DFT results

At the DFT-LDA level, SrIn2P2 (space group #166) shows a unit cell volume (hexagonal axes) of 373.4 Å³ and a number of atoms in the cell of 15.

According to SG4, Sr2Ir3Ag (space group #166) has a unit cell volume (hexagonal axes) of 348.0 Å³ and a number of formula units Z of 3.

According to DFT (r2SCAN), Ta3Ga2C2 (space group #164) has a unit cell volume of 99.05 Å³ and a number of atoms in the cell of 7.

According to hybrid DFT (HSE06), Mg2TiO4 (space group I4/mmm) has a unit cell volume (14 atoms) of 153.7 Å³ and a volume per atom of 10.98 Å³.

According to hybrid DFT (HSE06), YSc2SiC (space group #123) has a unit cell volume (5 atoms) of 93.93 Å³.

At the PET-OMat-S (machine-learned potential) level, Ti4MoRh3 (space group P4/mmm) shows a unit cell volume (8 atoms) of 121.4 Å³.

According to MACE-MPA-0 (machine-learned potential), Ca2H3NO6 (space group P-62m) has a unit cell volume (Z = 1) of 123.2 Å³.

At the PET-OMat-S (machine-learned potential) level, Sn2Mg2S3Te (space group #99) shows a unit cell volume of 211.1 Å³ and a number of formula units Z of 1.

At the DFT (r2SCAN) level, TaSbO5 (space group I4mm) shows a unit cell volume of 258.0 Å³, a number of formula units Z of 2 and a volume per atom of 18.43 Å³.

At the PET-OMat-S (machine-learned potential) level, BaPd2As2 (space group #12) shows a unit cell volume of 217.6 Å³, a number of formula units Z of 2 and a volume per atom of 21.76 Å³.

According to DFT (r2SCAN), ordered CoSe0.5S1.5 (space group #148) has a unit cell volume (hexagonal axes, 36 atoms) of 535.7 Å³.

According to PET-OMAD-S (machine-learned potential), rock salt scandium bismuthide has a unit cell volume of 209.2 Å³ and a number of formula units Z of 4.

At the DFT (PBE) level, UMgCoIr5 (space group P4/mmm) shows a unit cell volume (8 atoms) of 122.1 Å³.

According to DFT (r2SCAN), AlSnF6 (space group #148) has a unit cell volume (hexagonal axes) of 312.7 Å³, a number of formula units Z of 3 and a volume per atom of 13.03 Å³.

According to PET-MAD-S 1.6 (machine-learned potential), La3YO6 (space group #8) has a unit cell volume (20 atoms) of 312.8 Å³.

According to MACE-MPA-0 (machine-learned potential), MoCr2 (space group #194) has a unit cell volume of 158.3 Å³ and a number of formula units Z of 4.

At the DFT (r2SCAN) level, lithium orthoniobate (space group #5) shows a unit cell volume (32 atoms) of 292.8 Å³ and a volume per atom of 9.150 Å³.

According to SevenNet-0 (machine-learned potential), Ag3CuNi2Sn2 (space group #38) has a unit cell volume of 263.1 Å³ and a number of formula units Z of 2.

According to DFT (PBEsol), ScAgTe2 (space group P-421m) has a unit cell volume of 203.4 Å³ and a number of atoms in the cell of 8.

According to DFT (r2SCAN), RbSeO2F (space group #40) has a unit cell volume of 407.2 Å³ and a number of atoms in the cell of 20.

According to DFT (r2SCAN), Ga4AlBAs6 (space group P3m1) has a unit cell volume of 255.7 Å³ and a number of atoms in the cell of 12.

According to DFT (r2SCAN), HfMoBe4 (space group #216) has a unit cell volume (Z = 4) of 277.2 Å³.

At the DFT (r2SCAN) level, ordered HfCuSn0.5Si0.5P (space group #115) shows a unit cell volume (8 atoms) of 128.1 Å³.

At the PET-OMat-S (machine-learned potential) level, MgTiPtCu (space group #216) shows a unit cell volume of 245.2 Å³ and a number of formula units Z of 4.

At the r2SCAN-L level, Ti3Pt4 (space group #139) shows a unit cell volume of 226.0 Å³, a number of atoms in the cell of 14 and a volume per atom of 16.14 Å³.

According to mBEEF, Hf2ZrPbO8 (space group #111) has a unit cell volume of 135.9 Å³ and a number of formula units Z of 1.

According to optB88-vdW, Ti2VAu (space group #131) has a unit cell volume of 125.7 Å³, a number of formula units Z of 2 and a volume per atom of 15.71 Å³.

According to HSE06+D3, Sb2S2Se (space group #166) has a unit cell volume (hexagonal axes) of 380.5 Å³ and a number of atoms in the cell of 15.

According to DFT (r2SCAN), Nb3Mo3Co7 (space group R3m) has a unit cell volume (hexagonal axes, Z = 3) of 502.8 Å³.

At the r2SCAN+rVV10 level, cadmium tin arsenide (space group #115) shows a unit cell volume of 111.7 Å³ and a number of atoms in the cell of 4.

At the r2SCAN+rVV10 level, Fr2CuCrSe4 (space group #70) shows a unit cell volume of 2063 Å³ and a number of formula units Z of 8.

At the DFT (PBE) level, Zr3Co2Al (space group #227) shows a unit cell volume of 1628 Å³ and a number of formula units Z of 16.